With r2SCAN+rVV10, we obtain for CdI (space group P-3m1) a volume of the unit cell (Z = 2) of 148.2 Å³.
With PET-OMat-S (machine-learned potential), we obtain for CaFeN3 (space group Cmcm) a unit-cell volume (20 atoms) of 250.0 Å³.
With DFT-PBEsol, we obtain for L12 scandium trialuminide (space group Pm-3m) a unit cell volume of 67.56 Å³, a number of atoms in the cell of 4 and a volume per atom of 16.89 Å³.
Calculations on trigonal barium disilicide with DFT-r2SCAN yield a unit cell volume (Z = 1) of 76.67 Å³ and a volume per atom of 25.56 Å³.
With DFT-r2SCAN, we obtain for Zr2TiO6 (space group P-62m) a conventional cell volume of 84.33 Å³ and a number of atoms in the cell of 9.
Calculations on Al15C8BiS8 (space group C2) with r2SCANh yield a unit cell volume (Z = 2) of 1004 Å³.
With r2SCAN+U, we obtain for PbNiCo3O8 (space group C2/m) a unit-cell volume (26 atoms) of 298.2 Å³.
Calculations on FeRh2In (space group Fm-3m) with DFT-PBEsol yield a cell volume V (16 atoms) of 234.3 Å³.